DFT results

[mTASK] CaB2O4 in #87: hole eff. mass (directional harmonic avg.) = 1.940 m_0
[PBEsol] HgZn3SSe3 in #8: hole eff. mass (directional harmonic avg.) = 0.166 m_0, Hill-averaged shear modulus GH = 25.03 GPa, polycrystalline Young's modulus (Hill) = 66.41 GPa, νH = 0.327, longitudinal acoustic velocity (polycrystalline average) = 4.018 km s⁻¹
[PBEsol] ScInS2 in #194, ε_biax = +0.5% in the (10-10) plane (remark: doubtful: the gap is so narrow that the bands may be inverted): hole eff. mass (directional harmonic avg.) = 0.257 m_0
[LDA] NaBrF6 in #166: hole eff. mass (directional harmonic avg.) = 1.397 m_0
[optB88-vdW] BiO2 in C2/c, +1.5% biaxial strain in the (100) plane (remark: doubtful): hole eff. mass (directional harmonic avg.) = 2.076 m_0
[r²SCAN] Ga5As4Sb in I-4m2: hole eff. mass (directional harmonic avg.) = 0.093 m_0, Hill-averaged shear modulus GH = 43.56 GPa, polycrystalline Young's modulus (Hill) = 107.7 GPa, elastic stiffness constant C11 = 134.3 GPa, elastic stiffness constant C12 = 22.02 GPa
[PBEsol] La6N2O2Se3S in Cm (remark: doubtful): hole eff. mass (directional harmonic avg.) = 1.380 m_0
[r²SCAN] Ge3SeTe2 in P3m1: hole eff. mass (directional harmonic avg.) = 0.269 m_0, Hill-averaged shear modulus GH = 23.44 GPa, polycrystalline Young's modulus (Hill) = 56.79 GPa, elastic stiffness constant C11 = 94.62 GPa, elastic stiffness constant C12 = 23.03 GPa